First-principles data

C12H16CaN12O16Rb2 [C2/m] by r2SCAN+rVV10 → conduction-band effective mass 3.60 m0
C4H16Cl6N2Pt [Immm], -2.4% uniaxial strain along [100] by rVV10 (remark: doubtful) → conduction-band effective mass 1.41 m0
As4 Ba2 In2 Sr1 [C2/m] by r2SCAN+rVV10 → conduction-band effective mass 0.29 m0
Cd1 Mg1 S2 Se1 Zn1 [C2] by r2SCAN-L → conduction-band effective mass 0.19 m0